Simulation summary

InGaO₂ (P2₁/m) was studied in r2SCAN meta-GGA, where its formation energy from the elements equals -1.66 eV/atom.

Within r²SCAN+rVV10, Ge₂SeS (Pmc2₁) is found to have a formation energy from the elements of -0.24 eV/atom.

Within r²SCAN+D3(BJ), Rb₃WO₃F₃ (R3) (remark: doubtful: it includes the strain energy of another functional's geometry) is found to have a formation energy from the elements of -2.77 eV/atom.

Within r²SCAN+rVV10, YInGeS₄ (P2₁) is found to have a formation energy from the elements of -1.12 eV/atom.

Within HSE06 hybrid DFT, Y₃PSb₂ (I4/mmm) is found to have a formation energy from the elements of -1.50 eV/atom.

Within r2SCAN meta-GGA, LiCuSe (Pnma) is found to have a formation energy from the elements of -0.77 eV/atom.

CsCoScSe₃ (Cmcm) was studied in r²SCAN+rVV10, where its formation energy from the elements equals -1.38 eV/atom.

Mo2O3(PO4)2 (Fmm2) was studied in r²SCAN+U, where its formation energy from the elements equals -2.13 eV/atom.